Simulation summary

| crystal | symmetry | method | electron effective mass along the lightest direction [m_e] | electron effective mass along the heaviest direction [m_e] | DOS effective mass md* of the conduction band [m_e] | effective density of states in the conduction band at room temperature [per cm³] | mh* [m_e] | mh* in the lightest direction [m_e] |
|---|---|---|---|---|---|---|---|---|
| Ba₃RuO₆ | C2/m, no. 12 | HSE06 hybrid DFT | 1.7 | 14 | 5.6 | 3.3e+20 | 6.1 | 3.8 |
| 2Ha-TaSe₂ | - | HSE06 hybrid DFT | 0.70 | 3.8 | 1.1 | 3e+19 | 1.5 | 1.2 |
| stannite-type Cu₂ZnSnSe₄ | - | HSE06+SOC | 0.096 | 0.097 | 0.086 | 6.4e+17 | 0.67 | 0.64 |